[MACE-MPA-0 (machine-learned potential)] BaSr3Sn4O12 (P4/mmm): unit cell volume = 281.4 Å³, number of formula units Z = 1
[r²SCAN] YBiHf2O8 (P1): unit cell volume (Z = 1) = 148.2 Å³, volume per atom = 12.35 Å³